Calculated properties

tetragonal C1 Mn2 Ti1 [P4/nmm] was studied in r²SCAN, where its distance to the convex hull equals 16 meV per atom, its cohesive energy Ec equals 5.16 eV atom⁻¹, its total DOS at the Fermi energy equals 0.40 per eV per atom, its bare Sommerfeld coefficient equals 3.76 mJ/(mol K²) and its theoretical density equals 5.83 g/cm³. Within r²SCAN, monoclinic Al1 La2 Rh2 [C2/c] is found to have a distance to the convex hull of 2 meV per atom, a cohesive energy Ec of 5.31 eV atom⁻¹, a total DOS at the Fermi energy of 0.43 per eV per atom, a bare Sommerfeld coefficient of 5.10 mJ/(mol K²) and a theoretical density of 7.62 g/cm³. Within r²SCAN, monoclinic La3 Pd2 Y2 [C2/m] is found to have a distance to the convex hull of 49 meV per atom, a cohesive energy Ec of 4.51 eV atom⁻¹, a total DOS at the Fermi energy of 1.00 per eV per atom, a bare Sommerfeld coefficient of 16.45 mJ/(mol K²) and a theoretical density of 6.43 g/cm³. Within r²SCAN, orthorhombic Ag1 Au1 La3 [Cmcm] is found to have a distance to the convex hull of 41 meV per atom, a cohesive energy Ec of 4.06 eV atom⁻¹, a total DOS at the Fermi energy of 0.88 per eV per atom, a bare Sommerfeld coefficient of 10.40 mJ/(mol K²), a theoretical density of 8.07 g/cm³ and a formation energy with SOC of -0.454 eV atom⁻¹. Ca2AgSn [Fm-3m] was studied in r²SCAN, where its distance to the convex hull equals 25 meV per atom, its cohesive energy Ec equals 3.14 eV atom⁻¹, its total DOS at the Fermi energy equals 0.50 per eV per atom, its bare Sommerfeld coefficient equals 4.68 mJ/(mol K²), its theoretical density equals 4.81 g/cm³ and its formation energy with SOC equals -0.571 eV atom⁻¹. Ti2VC2 [C2/m] was studied in r²SCAN, where its distance to the convex hull equals 73 meV per atom, its cohesive energy Ec equals 6.62 eV atom⁻¹, its total DOS at the Fermi energy equals 0.37 per eV per atom, its bare Sommerfeld coefficient equals 4.30 mJ/(mol K²) and its theoretical density equals 4.91 g/cm³. Within r²SCAN, monoclinic Fe1 Ni3 Pd4 [C2/m] is found to have a distance to the convex hull of 68 meV per atom, a cohesive energy Ec of 4.41 eV atom⁻¹, a total DOS at the Fermi energy of 0.91 per eV per atom, a bare Sommerfeld coefficient of 17.20 mJ/(mol K²) and a theoretical density of 10.41 g/cm³. Within r²SCAN+rVV10, monoclinic ordered K1.5Li0.5US3 [C2/m] is found to have a distance to the convex hull of 1 meV per atom, a cohesive energy Ec of 4.63 eV atom⁻¹, a total DOS at the Fermi energy of 0.18 per eV per atom, a bare Sommerfeld coefficient of 2.46 mJ/(mol K²), a theoretical density of 4.30 g/cm³ and a formation energy with SOC of -1.733 eV atom⁻¹. Within r²SCAN, trigonal Au3 Ga1 Mg2 [P-3m1] is found to have a distance to the convex hull of 47 meV per atom, a cohesive energy Ec of 3.20 eV atom⁻¹, a total DOS at the Fermi energy of 0.25 per eV per atom, a bare Sommerfeld coefficient of 3.60 mJ/(mol K²), a theoretical density of 11.43 g/cm³ and a formation energy with SOC of -0.452 eV atom⁻¹. Within r²SCAN, Sr3In3Al2 [C2/m] is found to have a distance to the convex hull of 107 meV per atom, a cohesive energy Ec of 2.85 eV atom⁻¹, a total DOS at the Fermi energy of 0.45 per eV per atom, a bare Sommerfeld coefficient of 8.48 mJ/(mol K²) and a theoretical density of 4.50 g/cm³. orthorhombic Ag1 Au3 Ca3 [Imm2] was studied in r²SCAN, where its distance to the convex hull equals 41 meV per atom, its cohesive energy Ec equals 3.46 eV atom⁻¹, its total DOS at the Fermi energy equals 0.43 per eV per atom, its bare Sommerfeld coefficient equals 7.07 mJ/(mol K²), its theoretical density equals 7.89 g/cm³ and its formation energy with SOC equals -0.694 eV atom⁻¹. monoclinic Mn2 Pd3 Sn1 [C2/m] was studied in r²SCAN, where its distance to the convex hull equals 25 meV per atom, its cohesive energy Ec equals 4.18 eV atom⁻¹, its total DOS at the Fermi energy equals 0.31 per eV per atom, its bare Sommerfeld coefficient equals 4.38 mJ/(mol K²), its theoretical density equals 9.56 g/cm³ and its formation energy with SOC equals -0.504 eV atom⁻¹.